Simulation summary

Within DFT (PBEsol), BeCu2GeTe3Se (P1, triclinic) is found to have a bulk modulus K of 62 GPa. LaYAg (I4mm, tetragonal) was studied in DFT (r2SCAN), where its Im ε_inter at ħω = 3 eV equals 8.9 and its Im ε_inter at ħω = 5 eV equals 4.6. Within DFT (r2SCAN), YbCoH3 (Pm-3m) is found to have a convex hull distance ΔE_hull of 2 meV/atom, an E_coh per atom of 3.28 eV per atom, a volumetric mass density of 9.05 g/cm^3 and a ΔE_f with SOC of -0.524 eV per atom. Within r2SCAN+rVV10, C3H10NBr (P2_1/m, monoclinic) is found to have an electron effective mass along b of 0.71 m_e, an electron effective mass along a direction 5° from [101] of 0.93 m_e and an electron effective mass along a direction 9° from [10−1] of 5.0 m_e. Within DFT (r2SCAN), BaScSe2F (P4/mmm, tetragonal) is found to have a ratio of bulk modulus to shear modulus of 1.58, a v_l of 4.95 km/s, a transverse acoustic velocity of 2.90 km/s, a Debye sound velocity v_D of 3.21 km/s, a θ_Debye of 332 K and a minimum lattice thermal conductivity of 0.72 W/(m K). ZrHSeCl (R3m, rhombohedral) was studied in r2SCAN+rVV10, where its splitting of the top two valence bands equals 0.71 eV. Within r2SCAN+U, CrNbF6 (P-1, triclinic) is found to have an electron effective mass for density of states calculations of 9.8 m_e, a conduction-band effective DOS at 300 K of 7.7e+20 cm^-3, an energy distance to the next-lowest conduction band with the same spin orientation of 0.00 eV, an effective mass of holes of 24 m_e, a valence band DOS mass of 15 m_e and a 300 K effective density of valence-band states N_V of 1.5e+21 cm^-3. Within r2SCAN+rVV10, HgCdS2 (Pna2_1, orthorhombic) is found to have a stiffness coefficient c44 of 12.4 GPa, a stiffness coefficient c55 of 12.2 GPa and a stiffness coefficient c66 of 13.6 GPa. Within r2SCAN+U, Mn3TiO8 (P6_3mc, hexagonal) is found to have a Curie point temperature of 47 K, a mean-field critical temperature of 115 K, a Weiss temperature of 115 K, a magnon bandwidth of 34 meV, a spin-wave stiffness of 15 meV Å² and an exchange stiffness A of 0.44 pJ/m. Within r2SCAN+rVV10, Cs4RbKAs2 (P-6m2, hexagonal) is found to have a 5p-projected electron count per Cs site in the occupied bands of 6.0, a centre of gravity of the occupied Cs 5p states with respect to the top of the valence band of -10.02 eV, a 4p-projected electron count per Rb site in the occupied bands of 6.0, a centre of gravity of the occupied Rb 4p states with respect to the top of the valence band of -12.28 eV, a 3p-projected electron count per K site in the occupied bands of 6.0 and a centre of gravity of the occupied K 3p states with respect to the top of the valence band of -15.12 eV. A bismuth vacancy in BiInTe2 (R3m, rhombohedral) was studied in hybrid DFT (HSE06) (remark: further charges may be stable; The perfect crystal gains by a distortion that a defect or a carrier set off in another calculation, so it is probably unstable at 0 K, and these numbers are for the undistorted form), where its E(0/-) - E_VBM equals 0.00 eV, its E_CBM - E(0/-) equals 0.15 eV, its E(-/2-) - E_VBM equals 0.00 eV, its E_CBM - E(-/2-) equals 0.15 eV, its E(2-/3-) - E_VBM equals 0.00 eV and its E_CBM - E(2-/3-) equals 0.15 eV. Ru6Ga5Al (Cmmm, orthorhombic) was studied in DFT (r2SCAN), where its CIELAB lightness L* equals 61, its a* coordinate in CIELAB color space equals 4, its color parameter b* equals -17 and its CIE 1976 a,b chroma equals 17. Within r2SCAN+U, Bi2ZnCrO6 (Cm, monoclinic) is found to have a stiffness coefficient c44 of 38.1 GPa, a stiffness coefficient c55 of 39.5 GPa, a stiffness coefficient c66 of 86.1 GPa, a stiffness coefficient c15 of -12.0 GPa, a stiffness coefficient c25 of -6.2 GPa and a stiffness coefficient c35 of 10.9 GPa. KPtPaS3 (Cmcm, orthorhombic) was studied in DFT (r2SCAN), where its mean atomic volume equals 23.6 Å^3/atom. Within r2SCAN+rVV10, Al2SbP (P-4m2, tetragonal) is found to have an average QTAIM charge of Al of 2.02 e, an average QTAIM charge of Sb of -1.89 e and an average QTAIM charge of P of -2.14 e. C16H21BrO (P2_1, monoclinic) was studied in r2SCAN+rVV10 shifted to the HSE06 gap, where its direct absorption onset at α = 1 μm⁻¹ equals 4.85 eV, its computed excess of the optical onset over the energy gap equals 0.25 eV, its direct absorption onset at α = 10 μm⁻¹ equals 4.89 eV, its α at 589 nm (direct transitions only) equals 0.00 per μm and its ideal solar conversion efficiency of a 0.5 micron thick PV cell without phonon-assisted absorption equals 0.0 %. Within r2SCAN+rVV10, LaTaO4 (001) on a NaMgF3 (001) substrate is found to have a work of separation W_sep of 1.00 J m-2, a smallest cross-interface atomic separation of 2.21 Å and an interface dipole Δ of -0.20 eV. Within TASK, C6H6Cl6FeO9Ru2 (P-1) (at 1.5 GPa) is found to have a net magnetization of 0.13 μ_B/atom. W2Co9Ni (P4/mmm, tetragonal) was studied in r2SCAN + SOC, where its m_L(Ni) with spins along the c direction equals 0.049 μ_B and its orbital moment per Ni atom (M ∥ a) equals 0.049 μ_B. MnNi2 (I4_1/amd, tetragonal) was studied in phonons alone in PBEsol, with the spins held in order, at 300 K, where its electron MFP for e-ph scattering ℓ_e-ph(300 K) equals 15.9 nm and its ρ_ph(300 K) equals 8.32 micro-ohm cm. Within r2SCAN with HSE06 band edges, a lithium dopant on a magnesium site in monoclinic Ba2MgSi2O7 (at the chemical potential limit most favorable to the defect) (remark: further charges may be stable) is found to have an E_f(q = 0, E_F = E_VBM) of 1.42 eV and an E_f(q = -1, E_F = E_VBM) of 3.16 eV. Tl2Pt5S6 (P2_1/c, monoclinic) was studied in DFT (r2SCAN), where its average Bader volume of Tl equals 27.2 Å3, its average Bader volume of Pt equals 20.2 Å3 and its average Bader volume of S equals 19.6 Å3. cubic BaNbO3 (biaxial ε_∥ = +1%, (111) plane) was studied in PBEsol+DMFT, where its largest long-lived d-shell local moment in the paramagnetic state equals 0.211 μ_B, its largest instantaneous d-shell moment m_inst equals 1.490 μ_B and its quasiparticle mass enhancement 1/Z equals 1.252. Diffusion of interstitial chlorine in wurtzite GaN (+1 charge state) was studied in hybrid DFT (HSE06), where its 3D migration energy barrier E_m equals 1.16 eV. Within DFT (r2SCAN), SrZrO3 (Pnma) (at 600 K) is found to have a median MFP of heat-carrying phonons of 8.5 nm, a median v_g (heat carriers) of 3.2 km/s and a median relaxation time of heat-carrying phonons of 2.6 ps. K5NpO5 (C2) was studied in r2SCAN shifted to the HSE06 gap, where its computed excess of the optical onset over the energy gap equals 0.02 eV, its direct absorption onset at α = 10 μm⁻¹ equals 4.38 eV, its α at 589 nm (direct transitions only) equals 0.00 per μm and its ideal solar conversion efficiency of a 0.5 micron thick PV cell without phonon-assisted absorption equals 14.6 %. Y4Cu3Zn (Pmmm, orthorhombic) was studied in DFT (r2SCAN), where its unscreened Drude ħω_p equals 4.22 eV, its lowest of the three principal unscreened plasma energies equals 3.90 eV, its lowest plasmon energy equals 12.20 eV, its Q_LSP (−ε′/ε″) at 633 nm equals 0.21, its fraction of incident sunlight absorbed by an opaque specimen equals 41 % and its T_vis of a 10 nm film equals 44 %. FePtP (P4/nmm, tetragonal) was studied in DFT (r2SCAN), where its 3d-projected electron count per Fe site in the occupied bands equals 6.9, its centre of gravity of the occupied Fe 3d states with respect to the Fermi energy equals -2.49 eV, its 5d-projected electron count per Pt site in the occupied bands equals 8.9, its centre of gravity of the occupied Pt 5d states with respect to the Fermi energy equals -3.81 eV, its 3p-projected electron count per P site in the occupied bands equals 3.6 and its centre of gravity of the occupied P 3p states with respect to the Fermi energy equals -5.80 eV. Within r2SCAN shifted to the HSE06 gap, CsHgF6 (C2/m, monoclinic) is found to have a computed excess of the optical onset over the energy gap of 0.08 eV, an α at 589 nm (direct transitions only) of 3.1 per μm and an ideal solar conversion efficiency of a 0.5 micron thick PV cell without phonon-assisted absorption of 16.9 %. Within DFT (r2SCAN), U2CoPtGa (Pmc2_1, orthorhombic) is found to have a net magnetization of 0.55 μ_B/atom. Within r2SCAN+rVV10, C13H9BF2N2S (Cc) is found to have a ratio of bulk modulus to shear modulus of 2.03, a v_l of 3.37 km/s, a transverse acoustic velocity of 1.84 km/s, a Debye sound velocity v_D of 2.05 km/s, a θ_Debye of 281 K and a minimum lattice thermal conductivity of 0.83 W/(m K). Within hybrid DFT (HSE06), EuHBr (P4/nmm, tetragonal) is found to have a computed smallest direct band-gap energy E_g,dir of 2.55 eV.